## orthorhombic lithium rhodium hydride Li3RhH4 [Cmcm, #63], p-type carriers
r2SCAN+SOC results
remark: The undoped crystal's own electrons and holes change the coefficient by 10 μV/K or more up to 10¹⁹ per cm³ at 600 K and up to 10²⁰ at 900 K, and the second set's often at heavier doping and lower temperature too. Those values, of which some even have their sign reversed, hang on the gap, and on giving electrons and holes the same relaxation time. r2SCAN usually makes a gap too narrow. HSE06 gives these bands a gap of 1.00 eV
maximum S²σ/τ at 300 K: 67 ×10¹⁰ W/(m K² s)
maximum S²σ/τ at 600 K: 110 ×10¹⁰ W/(m K² s)
maximum S²σ/τ at 900 K: 130 ×10¹⁰ W/(m K² s)

## normal spinel SnMg2O4, electrons as charge carriers
r2SCAN+SOC results
maximum S²σ/τ at 300 K: 2.3 ×10¹⁰ W/(m K² s)
maximum S²σ/τ at 600 K: 6.2 ×10¹⁰ W/(m K² s)
maximum S²σ/τ at 900 K: 11 ×10¹⁰ W/(m K² s)

## monoclinic CoPSe [P2_1/c, #14], p-type carriers
HSE06+SOC results
maximum S²σ/τ at 300 K: 5.4 ×10¹⁰ W/(m K² s)
maximum S²σ/τ at 600 K: 15 ×10¹⁰ W/(m K² s)
maximum S²σ/τ at 900 K: 27 ×10¹⁰ W/(m K² s)

## orthorhombic TeO3 [Pnma, #62], electrons as charge carriers
r2SCAN+SOC results
maximum S²σ/τ at 300 K: 3.2 ×10¹⁰ W/(m K² s)
maximum S²σ/τ at 600 K: 8.9 ×10¹⁰ W/(m K² s)
maximum S²σ/τ at 900 K: 16 ×10¹⁰ W/(m K² s)

## tetragonal sodium platinum hydride Na2PtH4 [I4/mmm, #139], p-type carriers
HSE06+SOC results
maximum S²σ/τ at 300 K: 14 ×10¹⁰ W/(m K² s)
maximum S²σ/τ at 600 K: 21 ×10¹⁰ W/(m K² s)
maximum S²σ/τ at 900 K: 20 ×10¹⁰ W/(m K² s)

## Mg3Al14O24 [Cm], holes
r2SCAN+SOC results
remark: The holes are so heavy that they may hop rather than move in bands, which the calculation assumes
maximum S²σ/τ at 300 K: 3.7 ×10¹⁰ W/(m K² s)
maximum S²σ/τ at 600 K: 3.2 ×10¹⁰ W/(m K² s)
maximum S²σ/τ at 900 K: 2.8 ×10¹⁰ W/(m K² s)

## scheelite-type AgIO4, electrons as charge carriers
r2SCAN+SOC results
remark: The undoped crystal's own electrons and holes change the coefficient by 10 μV/K or more up to 10¹⁹ per cm³ at 600 K and up to 10¹⁹ at 900 K, and the second set's often at heavier doping and lower temperature too. Those values hang on the gap, and on giving electrons and holes the same relaxation time. r2SCAN usually makes a gap too narrow. HSE06 gives these bands a gap of 1.62 eV
maximum S²σ/τ at 300 K: 2.5 ×10¹⁰ W/(m K² s)
maximum S²σ/τ at 600 K: 6.8 ×10¹⁰ W/(m K² s)
maximum S²σ/τ at 900 K: 12 ×10¹⁰ W/(m K² s)

## hexagonal Ca7H12Cl2 [P-6, #174], p-type carriers
HSE06+SOC results
maximum S²σ/τ at 300 K: 14 ×10¹⁰ W/(m K² s)
maximum S²σ/τ at 600 K: 25 ×10¹⁰ W/(m K² s)
maximum S²σ/τ at 900 K: 33 ×10¹⁰ W/(m K² s)